[DFT-r2SCAN] rhombohedral zirconium titanium selenide (ZrTi4Se8) [R-3m, no. 166]: nearest-neighbour bond length d(Ti–Se) = 2.56 angstrom, nearest-neighbour bond length d(Zr–Se) = 2.66 angstrom
[OFR2] cubic Pt-In compound PtIn2 [Fm-3m, no. 225], Cd replacing Pt, 1 in 8 (remark: doubtful: it includes the strain energy of another functional's geometry): substitution energy = 1.87 eV
[G₀W₀@r2SCAN, before the exciton] monoclinic trisodium antimonate [P2/c, no. 13]: calculated fundamental gap from G0W0 without electron–hole interaction = 5.24 eV
[DFT-r2SCAN] monoclinic CaGe(PO4)2 [C2/c, no. 15]: orientation-averaged linear CTE (100 K) = 5.0 10⁻⁶/K, orientation-averaged linear CTE (200 K) = 8.4 10⁻⁶/K, orientation-averaged linear CTE (300 K) = 10.0 10⁻⁶/K, orientation-averaged linear CTE (400 K) = 10.8 10⁻⁶/K, orientation-averaged linear CTE (500 K) = 11.3 10⁻⁶/K, orientation-averaged linear CTE (700 K) = 11.8 10⁻⁶/K
[SCAN+rVV10] rhombohedral BaSrSe2O6 [R-3, no. 148]: formation energy from the elements = -2.07 eV/atom
[DFT-HSE06] tetragonal CdSiN2 [I-42d, no. 122], at 4 GPa: calculated VBM–CBM gap = 3.20 eV
[DFT-r2SCAN] (1 1 0) orthorhombic Y-Co-Al compound Y2Co3Al9 surface [Cmcm, no. 63], no spin: work function Φ = 4.32 eV
[DFT-r2SCAN] orthorhombic Fe-Ir-Al compound FeIr2Al8 [Immm, no. 71]: average QTAIM atomic volume of Fe = 19.7 Å³, average QTAIM atomic volume of Ir = 37.9 Å³, average QTAIM atomic volume of Al = 8.2 Å³